Computed values

Calculations on a H interstitial (H_{i}) in C2 Li1 O2 [C2/m, no. 12] with DD-RSH-CAM yield a transition level above valence band (+1/-1) of 3.11 eV and a transition level below conduction band (+1/-1) of 2.44 eV.